First-principles data

r2SCAN+rVV10 gives orthorhombic ruthenium trioxide (RuO3) (#63) a unit cell volume of 183.5 Å³, a number of formula units Z of 4 and a volume per atom of 11.47 Å³.
DFT-PBEsol gives orthorhombic Ta3Al (#63) a cell volume V of 272.6 Å³ and a number of formula units Z of 4.
DFT-r2SCAN predicts that orthorhombic MgScPt4Ga2 (#38) has a volume of the conventional unit cell of 261.3 Å³ and a number of atoms in the cell of 16.
DFT-PBEsol predicts that CaTl2I4 (C2/m) has a cell volume (Z = 2) of 557.4 Å³ and a volume per atom of 39.82 Å³.
SevenNet-l3i5 (machine-learned potential) gives tetragonal Zr2Ni2Ag (#127) a volume of the unit cell of 165.8 Å³ and a number of atoms in the cell of 10.
DFT (LDA) predicts that P2O2Se (I4/mmm) has a unit cell volume of 119.5 Å³ and a number of formula units Z of 2.
PBE0 predicts that tetragonal CdHgZn2Te4 (#111) has a unit-cell volume of 255.6 Å³ and a number of formula units Z of 1.
SevenNet-0 (machine-learned potential) gives BaSrRu2O6 (Imm2) a volume of the unit cell of 261.0 Å³, a number of atoms in the cell of 20 and a volume per atom of 13.05 Å³.